First-principles data

Crystal; Symmetry; System; Theory; Mean atomic volume [Å³/atom]
hafnium molybdenum tin selenide HfMoSn2Se8; C2/m; -; r2SCAN+rVV10; 25.1
Pt-Au-Cu compound PtAu2Cu; Cmmm; -; HISS; 15.6
palladium oxide PdO2; P6_3mc; -; DFT (r2SCAN); 11.8
B2 IrAl; Pm-3m; -0.75% biaxial strain in the (111) plane; SCAN+rVV10; 12.8